Crystal	Symmetry	Method	abs. cross section per particle volume (small sphere in water, 400–700 nm) [μm²/μm³]	abs. cross section per particle volume (small sphere in water, 700–1350 nm) [μm²/μm³]
CsCl-type GaIr	Pm-3m	r2SCAN	14	6.3
orthorhombic S4Sc3	Cmmm	r2SCAN	3.7	20
tetragonal Ge2LaPd2	I4/mmm	r2SCAN	24	7.7
monoclinic AsCuHf2	P2_1/m	r2SCAN	13	7.9
tetragonal FeHf2Si2	P4/mbm	r2SCAN	13	5.5
orthorhombic PPd4Sb	Cmc2_1	r2SCAN	18	5.0
hexagonal B2Ru3Tb	P6/mmm	r2SCAN	17	4.5
hexagonal CInV2	P6_3/mmc	r2SCAN	12	4.8
rhombohedral CoIr3	R-3m	r2SCAN	8.7	1.8
tetragonal AgSe4Sn3	I4/mmm	r2SCAN+rVV10	10	5.0
CoPdSb4	P2/m	r2SCAN	10	3.5
tetragonal AlCu2LaZn	I-4m2	r2SCAN	24	4.8
orthorhombic Au3Sr4Zn	Pmm2	r2SCAN	41	6.4
Sc2WAl3	P63/mmc	r2SCAN	13	5.1
tetragonal AuHfMoZr	P4mm	r2SCAN	12	6.0
tetragonal CoMn6Rh	P4/mmm	r2SCAN	12	2.6
tetragonal AuRhZn2	I4/mmm	r2SCAN	22	6.0
tetragonal CaGa2MgZn	I-4m2	r2SCAN	17	7.6
Ti3Ru2Rh	P4/mmm	r2SCAN	7.3	4.4
tetragonal GaGeRh2Sr	P4/nmm	r2SCAN	21	5.2
orthorhombic CuRh5W4	Pmmm	r2SCAN	8.9	3.3
orthorhombic Cu3In2Pd3	Pmmm	r2SCAN	22	4.3
monoclinic As3P2SY6	C2/m	r2SCAN	11	5.2
orthorhombic Sn5Sr3	Cmcm	r2SCAN	14	5.0
monoclinic Cu2Ga4Y3	C2/m	r2SCAN	20	5.4
monoclinic AsInTe3	P2_1/m	r2SCAN+rVV10	8.1	1.7
rhombohedral BCa2Pt6Zn	R-3m	r2SCAN	15	4.6
cubic Pd2SnZr	Fm-3m	r2SCAN	13	6.0
tetragonal GeLa2Zn7	P-4m2	r2SCAN	16	6.0
cubic Br6IrK2	Fm-3m	r2SCAN+rVV10	2.0	1.1
rhombohedral InNTi2	R-3m	r2SCAN	14	4.9
tetragonal Ir4Sc3Ta	I4/mmm	r2SCAN	16	5.6